Simulation summary

formula; space group; case; functional; remark; result
(10-2)-oriented monoclinic InTa3O9 surface; #11; terminated by 2 O over 2 O and O, from the bulk band edges; r2SCAN meta-GGA; -; surface ionization potential 7.87 eV
monoclinic Pa2S5; #15; -; r2SCAN + SOC; -; "spin-orbit-induced spin splitting in the valence band 0.00 meV; spin-splitting coefficient α_VB 0.00 eV Å; energy separation of the spin-split conduction bands 0.00 meV; linear spin-splitting coefficient of the conduction band 0.00 eV Å"
orthorhombic TmNiGe2; #63; -; r2SCAN meta-GGA; -; "ρ 9.07 g/cc; formation energy with respect to competing phases 14 meV atom⁻¹; electronic DOS g(E_F) 0.36 per eV per atom"
monoclinic CaNbF6; #5; -; r2SCAN meta-GGA; -; "V_zz at the Ca nucleus -1.54 ×10²¹ V/m²; η_Q(Ca) 0.60; Ca NQCC (absolute value) 1.52 MHz; max. NQR freq. (Ca) 0.314 MHz; V_zz at the Nb nucleus -12.1 ×10²¹ V/m²; η_Q(Nb) 0.08"
SrB4O7; Pmn21; -; r2SCAN meta-GGA; -; "average self-force constant of Sr 106 N/m; average self-force constant of B 510 N/m; average self-force constant of O 419 N/m"
tetragonal CoPtCu2Al4; #99; -; HSE03; -; theoretical band gap 0.00 eV
TaC(100)/single-layer PtSe2; -; -; r2SCAN+rVV10 with HSE06 band edges; this method failed a lab check: a barrier's change between two contacts, against spectra; "n-type SBH 0.585 eV; p-type SBH 1.156 eV"
ThNF; R-3m; Zr substituting for Th, 1 in 8; HSE06 hybrid DFT; -; "lattice parameter a 3.962 angstrom; c-axis lattice parameter 20.37 angstrom; average distance from the impurity site to the 8 nearest atoms 2.564 angstrom; ΔV_atom/V_atom -1.431 %"